formula; symmetry; theory; result
GaSI; #29; r2SCAN+rVV10; unit cell volume (12 atoms) 363.5 Å³
lithium lutetium palladium germanide LiLuPdGe; #216; HSEsol; "unit-cell volume 257.5 Å³; number of formula units Z 4"
ordered Sn0.3Si0.2Ge0.5; #160; GFN1-xTB (tight binding); "cell volume (hexagonal axes) 780.3 Å³; number of atoms in the cell 30"
tetragonal SrC2; -; r2SCAN; "conventional cell volume (6 atoms) 114.4 Å³; volume per atom 19.07 Å³"
Mn2Co3Ge; Cmmm; r2SCAN; "unit-cell volume 279.4 Å³; number of atoms in the cell 24; volume per atom 11.64 Å³"
francium potassium scandium chloride Fr2KScCl6; #225; PBEsol; "volume of the conventional unit cell 1280 Å³; number of formula units Z 4"
ScSeS; #2; PBEsol; "unit-cell volume 122.5 Å³; number of atoms in the cell 6"
cubic BaCl2; -; r2SCAN; unit-cell volume (12 atoms) 394.4 Å³
Ag-Au-In-Bi compound Ag10Au2In3Bi; #47; MACE-MPA-0 (machine-learned potential); "conventional cell volume 313.8 Å³; number of atoms in the cell 16"
lithium copper hafnium telluride LiCu3HfTe4; #215; r2SCAN+rVV10; "unit cell volume 229.0 Å³; number of formula units Z 1"
ordered In0.5Ga0.5Te; #156; HSE06+D3(BJ); "volume of the conventional unit cell 248.7 Å³; number of atoms in the cell 8"
tantalum niobium nitride TaNbN2; #164; MACE-MPA-0 (machine-learned potential); "unit cell volume 130.5 Å³; number of formula units Z 3"
C11H17NO3; P1; r2SCAN+D3(BJ); unit-cell volume (Z = 1) 268.2 Å³
TiAs2O6Br2; #147; LDA; "cell volume V 175.5 Å³; number of formula units Z 1; volume per atom 15.95 Å³"
wurtzite-derived Mg2PN3; -; HSE06+D3; "volume of the conventional unit cell 250.1 Å³; number of formula units Z 4"
BaSrScTaO6; #216; LDA; unit-cell volume (40 atoms) 523.5 Å³
molybdenum phosphide MoP; #187; PET-OMAD-S (machine-learned potential); "cell volume V (Z = 1) 28.15 Å³; volume per atom 14.07 Å³"
NaTlF2; Pbcm; r2SCAN; "unit cell volume 281.4 Å³; number of formula units Z 4"
CdZnGe2Bi4; #82; MACE-MPA-0 (machine-learned potential); "unit-cell volume 542.7 Å³; number of formula units Z 2"
francium yttrium lutetium sulfide Fr3YLu2S6; #12; HSE06; "volume of the unit cell 698.6 Å³; number of atoms in the cell 24; volume per atom 29.11 Å³"
Pb3ZnS3Te; #6; rMS-RPBEl; "volume of the unit cell 265.8 Å³; number of atoms in the cell 8"
iron nickel phosphide FeNi5P; #123; r2SCAN; "volume of the unit cell 78.34 Å³; number of formula units Z 1"
GaAsSe3; #36; rev-vdW-DF2; "cell volume 495.8 Å³; number of atoms in the cell 20"
ruthenium gallium antimonide Ru3Ga2Sb2; #12; PET-OMat-S (machine-learned potential); "cell volume 268.0 Å³; number of formula units Z 2; volume per atom 19.14 Å³"
AlGe2O5(OH); #2; r2SCAN; "volume of the conventional unit cell 226.4 Å³; number of atoms in the cell 20"
tantalum vanadium carbide TaV5C4; #12; r2SCAN; "volume of the conventional unit cell 216.4 Å³; number of atoms in the cell 20"
cobalt palladium phosphide CoPdP; #129; r2SCAN; "volume of the conventional unit cell 74.52 Å³; number of formula units Z 2; volume per atom 12.42 Å³"
ordered Zr0.5Ti0.5N; #166; SevenNet-l3i5 (machine-learned potential); "cell volume V (hexagonal axes) 131.4 Å³; number of atoms in the cell 12; volume per atom 10.95 Å³"
GeHf2O6; #5; MACE-MPA-0 (machine-learned potential); unit cell volume (Z = 2) 369.4 Å³
In2Al3P2Sb3; #160; r2SCAN; "volume of the unit cell (hexagonal axes) 835.0 Å³; number of formula units Z 3; volume per atom 27.83 Å³"
Zr-Ni compound Zr3Ni4; #139; PBEsol; "volume of the conventional unit cell 211.6 Å³; number of atoms in the cell 14"
Cd2SSe; #12; PET-OMat-S (machine-learned potential); "unit-cell volume 357.8 Å³; number of formula units Z 4"